DFT results

Calculations on cubic CrCuK2F6 (Fm-3m) with r2SCAN yield a net magnetic moment of 0.00 μB per atom.
Calculations on VO2F (Pc) with r2SCAN yield a calculated band gap of 2.07 eV.
Calculations on rhombohedral VMnO3 (R-3) with r2SCAN+rVV10 yield a largest atomic moment of 3.88 μB and a magnetisation of 0.00 T.
Calculations on monoclinic FeLiSe2 (Pc) with r2SCAN yield a net magnetic moment of 0.00 μB per atom.
Calculations on trigonal Pd2NaS3 (P-3m1) with r2SCAN+rVV10 yield a net magnetic moment of 0.00 μB per atom.
With r2SCAN+rVV10, we obtain for orthorhombic NbCuK2S4 (Fddd) a formation energy of -1.23 eV per atom.
Calculations on orthorhombic MgBaF4 (Cmc2_1) with r2SCAN+rVV10 yield a density of 4.64 g/cm³, an energy above competing phases of 8 meV/atom and a cohesive energy of 5.33 eV/atom. Experiment gives MgBaF4 (Cmc21) a density of 4.539 g/cm³ (orthorhombic, 293 K, X-ray density).
Calculations on rhombohedral Mn2Ag3Sb3O12 (R3) with r2SCAN+U yield a density of 6.42 g/cm³ and an energy above competing phases of 64 meV/atom.